Q: What does r2SCAN with HSE06 band edges give for Pd vacancy in Sr3ZnPdO6 in R-3c (remark: further charges may be stable)?
A: The unpaired electrons (charge +1) is 1, the unpaired electrons (charge 0) is 0.00, the unpaired electrons (charge -2) is 0.00 and the unpaired electrons (charge -4) is 0.00.